KIO4 in I41/a, Sr on K's site by r2SCAN with HSE06 band edges (remark: further charges may be stable) -> unpaired-spin count for q = +1 0.00, unpaired-spin count for q = 0 1
magnesium arsenide (MgAs$_{2}$) in I4$_{1}$22, As-site C by r2SCAN with HSE06 band edges -> unpaired-spin count for q = +1 0.00, unpaired-spin count for q = 0 1, unpaired-spin count for q = -1 0.00
barium gold tin sulfide (BaAu$_{2}$SnS$_{4}$) in C222$_{1}$, missing Au atom by r2SCAN+rVV10 with HSE06 band edges (remark: further charges may be stable) -> unpaired-spin count for q = 0 1, unpaired-spin count for q = -1 0.00
C6H11N3 in C2/c, H vacancy, site 8f at 0.25 0.42 0.23 by r2SCAN+rVV10 with HSE06 band edges -> unpaired-spin count for q = +1 0.00, unpaired-spin count for q = 0 1, unpaired-spin count for q = -1 0.00
Ba$_{2}$CaC$_{6}$O$_{6}$N$_{6}$ in R-3, Ba-site La by r2SCAN with HSE06 band edges (remark: further charges may be stable) -> unpaired-spin count for q = +1 0.00, unpaired-spin count for q = 0 1
Li2CdSiS4 in Pmn21, N on S's site, site 2a at 0 0.69 0.34 by r2SCAN with HSE06 band edges (remark: further charges may be stable) -> unpaired-spin count for q = +2 1, unpaired-spin count for q = 0 1, unpaired-spin count for q = -1 0.00
Mg$_{2}$(SeO$_{3}$)F$_{2}$ in Pnma, F interstitial by r2SCAN with HSE06 band edges -> unpaired-spin count for q = +1 0.00, unpaired-spin count for q = 0 1, unpaired-spin count for q = -1 0.00
tetragonal zircon BiVO4 in I41/amd, V vacancy by r2SCAN with HSE06 band edges -> unpaired-spin count for q = +3 0.00, unpaired-spin count for q = +2 1, unpaired-spin count for q = +1 0.00, unpaired-spin count for q = -5 0.00
La2SiO5 in P21/c, Mg on La's site, site 4e at 0.01 0.12 0.23 by r2SCAN with HSE06 band edges (remark: further charges may be stable) -> unpaired-spin count for q = +2 1, unpaired-spin count for q = +1 0.00, unpaired-spin count for q = -1 0.00
strontium tin vanadium oxide (SrSnV$_{2}$O$_{8}$) in C2/c, H interstitial by r2SCAN with HSE06 band edges -> unpaired-spin count for q = +1 0.00, unpaired-spin count for q = 0 1
3R-MoTe$_{2}$, Mo on the Te site, 3a site at (0, 0, 0.42) by r2SCAN+rVV10 with HSE06 band edges (remark: further charges may be stable) -> unpaired-spin count for q = +2 0.00, unpaired-spin count for q = +1 1, unpaired-spin count for q = -1 1
olivine-type Mg$_{2}$SiS$_{4}$ in Pnma, Si interstitial by r2SCAN with HSE06 band edges -> unpaired-spin count for q = +4 0.00, unpaired-spin count for q = +2 0.00, unpaired-spin count for q = 0 0.00, unpaired-spin count for q = -1 1, unpaired-spin count for q = -2 0.00
Cu2SiS3 in Cmc21, Si vacancy by r2SCAN with HSE06 band edges -> unpaired-spin count for q = 0 0.00, unpaired-spin count for q = -1 1, unpaired-spin count for q = -2 2, unpaired-spin count for q = -3 1
Ba5V3O12F in P63/m, O on F's site by r2SCAN with HSE06 band edges -> unpaired-spin count for q = +1 0.00, unpaired-spin count for q = 0 1, unpaired-spin count for q = -1 0.00
HfO2 in Pca21, interstitial K by r2SCAN with HSE06 band edges (remark: further charges may be stable) -> unpaired-spin count for q = +1 0.00, unpaired-spin count for q = 0 1
T-YNbO$_{4}$, missing Nb atom by r2SCAN with HSE06 band edges -> unpaired-spin count for q = +2 1, unpaired-spin count for q = +1 2, unpaired-spin count for q = 0 1, unpaired-spin count for q = -1 2, unpaired-spin count for q = -2 1
barium germanide (Ba$_{2}$Ge) in Pnma, Ba-site Co, on the 4c site with fractional coordinates (0.02, 0.25, 0.17) by r2SCAN with HSE06 band edges (remark: further charges may be stable) -> unpaired-spin count for q = -1 2
ZnAl$_{2}$GeN$_{4}$ in I-42m, Al on the Ge site by r2SCAN with HSE06 band edges -> unpaired-spin count for q = 0 1, unpaired-spin count for q = -1 0.00
Pr$_{2}$MoB$_{2}$O$_{9}$ in P-1, O-site F, Wyck. 2i, x/a = 0.36, y/b = 0.06, z/c = 0.38 by r2SCAN with HSE06 band edges (remark: further charges may be stable) -> unpaired-spin count for q = +1 0.00, unpaired-spin count for q = 0 1
ε-Ag$_{2}$V$_{4}$O$_{11}$ in C2/m, missing vanadium atom, Wyck. 4i, x/a = 0.15, y/b = 0, z/c = 0.15 by r2SCAN with HSE06 band edges (remark: further charges may be stable) -> unpaired-spin count for q = +1 0.00, unpaired-spin count for q = -1 2
β-Ba$_{2}$TiO$_{4}$, Ba-site K, at (0.31, 0.16, 0.07) on a 4e lattice site by r2SCAN with HSE06 band edges -> unpaired-spin count for q = +1 0.00, unpaired-spin count for q = 0 1, unpaired-spin count for q = -1 0.00
cesium telluride (Cs$_{2}$Te$_{2}$) in Pbam, Te-site Sb by r2SCAN+rVV10 with HSE06 band edges -> unpaired-spin count for q = 0 1, unpaired-spin count for q = -1 0.00
BaAl(BO$_{3}$)F$_{2}$ in P-62c, Al-site Mg by r2SCAN with HSE06 band edges -> unpaired-spin count for q = +1 2, unpaired-spin count for q = 0 1, unpaired-spin count for q = -1 0.00
1:2 ordered perovskite Ba$_{3}$MgTa$_{2}$O$_{9}$, O-site N, at (0.5, 0, 0) on a 3e lattice site by r2SCAN with HSE06 band edges -> unpaired-spin count for q = +2 1, unpaired-spin count for q = +1 2, unpaired-spin count for q = 0 1, unpaired-spin count for q = -1 0.00
zinc beryllium telluride (Zn$_{3}$BeTe$_{4}$) in P-43m, missing Zn atom by r2SCAN+rVV10 with HSE06 band edges (remark: further charges may be stable) -> unpaired-spin count for q = -1 1, unpaired-spin count for q = -2 0.00
Ba$_{2}$TeSe$_{2}$ in I4/mmm, Se-site As by r2SCAN+rVV10 with HSE06 band edges -> unpaired-spin count for q = +1 2, unpaired-spin count for q = 0 1, unpaired-spin count for q = -1 0.00
Zn2SeS in P3m1, interstitial Se by r2SCAN with HSE06 band edges -> unpaired-spin count for q = +1 1, unpaired-spin count for q = 0 0.00, unpaired-spin count for q = -2 0.00
orthorhombic CsAgCl$_{2}$, Ag-site vanadium by r2SCAN+rVV10 with HSE06 band edges (remark: further charges may be stable) -> unpaired-spin count for q = +2 2, unpaired-spin count for q = +1 3, unpaired-spin count for q = 0 4
titanium tin oxide (TiSnO$_{3}$) in P2$_{1}$/m, missing Ti atom by r2SCAN+rVV10 with HSE06 band edges (remark: further charges may be stable) -> unpaired-spin count for q = +1 1, unpaired-spin count for q = 0 0.00, unpaired-spin count for q = -2 0.00, unpaired-spin count for q = -4 0.00
PKU-5 (Al4B6O15), Mg on Al's site, site 3a at 0 0 0 by r2SCAN with HSE06 band edges (remark: further charges may be stable) -> unpaired-spin count for q = 0 1, unpaired-spin count for q = -1 0.00
SrCuTeF in P4/nmm, Te on the F site by r2SCAN with HSE06 band edges -> unpaired-spin count for q = 0 1, unpaired-spin count for q = -1 0.00
cadmium zinc sulfide (CdZnS$_{2}$) in P-4m2, missing Zn atom by r2SCAN with HSE06 band edges (remark: further charges may be stable) -> unpaired-spin count for q = +2 0.00, unpaired-spin count for q = 0 0.00, unpaired-spin count for q = -1 1, unpaired-spin count for q = -2 0.00